Calculated properties

Rb2SbB3O8 (space group P2_1/c, No. 14), V_Rb defect, site 4e at 0.25 0.1 0.02
functional: r2SCAN with HSE06 band edges
remark: further charges may be stable
charge-state transition level (0/-) referenced to the VBM: 1.71 eV
charge-state transition level (0/-) under the CBM: 3.96 eV

CuPtF6 (space group Cc, No. 9)
functional: r2SCAN+U
average net Bader charge per Cu atom: 1.51 e
average net Bader charge per Pt atom: 2.06 e
average net Bader charge per F atom: -0.60 e

GeSiSe3 (space group C2/m), holes
functional: r2SCAN with spin–orbit coupling
remark: The undoped crystal's own electrons and holes change the coefficient by 10 μV/K or more up to 10¹⁸ per cm³ at 900 K, and the second set's often at heavier doping and lower temperature too. Those values hang on the gap, and on giving electrons and holes the same relaxation time. r2SCAN usually makes a gap too narrow. HSE06 gives these bands a gap of 1.55 eV
Seebeck coefficient S at T = 300 K and doping concentration 1e+18 cm⁻³: 567 uV/K
Seebeck coefficient S at T = 300 K and doping concentration 1e+19 cm⁻³: 369 uV/K
Seebeck coefficient S at T = 300 K and doping concentration 1e+20 cm⁻³: 179 uV/K
Seebeck coefficient S at T = 300 K and doping concentration 1e+21 cm⁻³: 24 uV/K

TiPd5Si (space group P4/mmm, No. 123)
functional: PBEsol+DMFT
calculated band gap Eg: 0.0 eV

zinc-blende SiGe, (O_i–O_i) defect complex, an ordered alloy
functional: HSE06
pair binding energy (energy cost of separating the pair) for Fermi level at the valence band maximum: 0.58 eV
pair binding energy (energy cost of separating the pair) for Fermi level in the middle of the gap: 0.58 eV
pair binding energy (energy cost of separating the pair) for Fermi level at the conduction band minimum: 0.58 eV
pair binding energy (energy cost of separating the pair) for neutral defects: 0.58 eV

Nd2S3(101) with a TiN(100) overlayer
functional: r2SCAN+rVV10
closest atomic contact across the interface: 2.72 Å
interface dipole potential: -0.748 eV

Zn4SeS3 (space group R3m, No. 160), Se_i defect, in the growth that favours it most
functional: r2SCAN with HSE06 band edges
ΔEf(q = +2) with the Fermi energy at the VBM: 2.39 eV
ΔEf(q = +1) with the Fermi energy at the VBM: 2.48 eV
ΔEf(q = -1) with the Fermi energy at the VBM: 6.21 eV

Mg24Zn7RuO32 (space group Pm-3m, No. 221)
functional: HSE06
calculated band gap Eg: 2.9 eV

CuIn3Sb2Te2 (space group P-4m2)
functional: PET-OMAD-S (machine-learned potential)
GH: 19.27 GPa
E_VRH: 50.60 GPa
C11: 75.85 GPa
C12: 22.24 GPa
C13: 37.59 GPa
C33: 59.63 GPa

Ca(VO)2(PO4)2 (space group Fdd2, No. 43)
functional: r2SCAN+U
conduction-band density-of-states effective mass: 8.8 mₑ
conduction-band effective DOS at 300 K: 6.6e+20 cm⁻³
spacing of the two lowest conduction bands in the spin channel of the CBM: 0.00 eV
opposite-spin CB edge relative to the overall CB minimum: 0.84 eV
mh*: 7.0 mₑ
m*_DOS,h: 4.5 mₑ

Zn5Si3P6Te2 (space group I-43m, No. 217)
functional: r2SCANh, of the electrons alone, at long wavelengths
birefringence magnitude: 0.000
n: 2.990

amorphous Si23.2Al10La6.8O36.6N23.4
functional: r2SCAN
remark: a learned potential made the glass
ΔEf: -2.335 eV per atom

quartz-type BAsO4 (space group P3_121, No. 152), B_As defect, in the growth that favours it most
functional: r2SCAN with HSE06 band edges
remark: further charges may be stable
ΔEf(q = -1) with the Fermi energy at the VBM: 5.84 eV
ΔEf(q = -2) with the Fermi energy at the VBM: 9.67 eV

C14H12N6O6Zn (space group P21/c)
functional: r2SCAN+rVV10
number of electrons in occupied 3d states per Zn atom: 10
VBM-referenced center of mass of the occupied Zn 3d partial DOS: -4.66 eV
number of electrons in occupied 2p states per C atom: 2.3
VBM-referenced center of mass of the occupied C 2p partial DOS: -5.57 eV
number of electrons in occupied 2p states per O atom: 4.9
VBM-referenced center of mass of the occupied O 2p partial DOS: -4.00 eV

Zr2Sb2S7 (space group Imm2, No. 44)
functional: r2SCAN+rVV10
number of electrons in occupied 4d states per Zr atom: 2.7
number of electrons in occupied 5s states per Sb atom: 1.8
VBM-referenced center of mass of the occupied Sb 5s partial DOS: -8.23 eV
number of electrons in occupied 5p states per Sb atom: 2.4
number of electrons in occupied 3p states per S atom: 4.6
VBM-referenced center of mass of the occupied S 3p partial DOS: -2.44 eV

AgCd2GaS4 (space group I-42m, No. 121), V_Ag defect, in the growth that favours it most
functional: r2SCAN with HSE06 band edges
remark: further charges may be stable
ΔEf(q = +1) with the Fermi energy at the VBM: 1.34 eV
ΔEf(q = 0) with the Fermi energy at the VBM: 1.17 eV
ΔEf(q = -1) with the Fermi energy at the VBM: 1.50 eV

YZr4N4 (space group C2/m, No. 12)
functional: r2SCAN
magnetic moment per atom: 0.0 μB per atom

Cu4CdZnGe2O8 (space group Pbcm)
functional: r2SCAN
remark: no self-trapped carrier was found
EST (electron): 0.00 eV

ScMgPdIn (space group F-43m)
functional: r2SCAN
Mg–Pd nearest-neighbor distance: 2.92 Å
Sc–In nearest-neighbor distance: 2.92 Å
Sc–Pd nearest-neighbor distance: 2.92 Å

MnNi2Pt6 (space group C2/m, No. 12)
functional: r2SCAN
magnetic moment per atom: 0.0 μB per atom

Ir4CoAl5 (space group P4/mmm, No. 123)
functional: PBEsol+SOC
calculated band gap Eg: 0.0 eV

NaLaS2 (space group R-3m, No. 166)
functional: r2SCAN+rVV10
mn* parallel to the (001) plane: 0.68 mₑ
effective electron mass in the c direction: 0.64 mₑ

Gd2S3-type Sc2O3 (space group Pnma, No. 62)
functional: HSE06
calculated direct gap Eg^dir: 3.97 eV
calculated Eg^SOC: 3.96 eV
measured: Sc2O3 (Ia-3): band gap 6.0 eV (approximate), band gap 5.9 eV (single crystal)

LiB13C2 (space group Imma, No. 74), Al_C defect
functional: r2SCAN with HSE06 band edges
zero-phonon energy for hole capture at a centre of charge -1: 2.27 eV
Franck–Condon shift for hole capture at charge -1: 0.80 eV
mean phonon energy ħω for hole capture at q = -1: 94 meV
crossing-point barrier for nonradiative multiphonon hole capture by the center in charge state -1: 0.68 eV
luminescence band maximum for radiative capture of a hole by the defect with charge -1: 1.47 eV
PL FWHM (300 K, hole capture, initial charge -1): 0.66 eV